Compound & Space group & measured & Functional & Result \\
\hline
monoclinic Mn3Mo3O8 & C2/m, no. 12 & - & r2SCAN+U & density 5.65 g/cm3 \\
PdCl2 & R-3 & PdCl2 (orthorhombic, Pnnm): density 4 g/cm³ (291 K); PdCl2 (phase not stated): cohesive energy 2.83 eV per atom (heats of formation) & r2SCAN+rVV10 & density 3.82 g/cm3; energy above the convex hull of competing phases 48 meV/atom; crystal binding energy relative to isolated atoms 3.00 eV per atom \\
trigonal AgHgSBr & P3_1, no. 144 & AgHgSBr (orthorhombic): density 6.59 g/cm³ (X-ray density) & r2SCAN+rVV10 & density 6.83 g/cm3; crystal binding energy relative to isolated atoms 2.42 eV per atom \\
monoclinic Ni3Mn2F10 & C2/m, no. 12 & - & GGA-PBE & density 4.39 g/cm3; energy above the convex hull of competing phases 66 meV/atom; crystal binding energy relative to isolated atoms 4.17 eV per atom \\